Computed values

- Sn(PO4)F (No. 62), electrons: r²SCAN+SOC thermoelectric power at 600 K and a carrier density of 1e+18 cm⁻³ -492 uV/K, thermoelectric power at 600 K and a carrier density of 1e+19 cm⁻³ -296 uV/K, thermoelectric power at 600 K and a carrier density of 1e+20 cm⁻³ -123 uV/K
- trirutile CoSb2O6: r²SCAN+U Δa/a_0 in percent at a ΔV/V_0 of 1% 0.40, percent change in lattice parameter c per 1% change in volume 0.20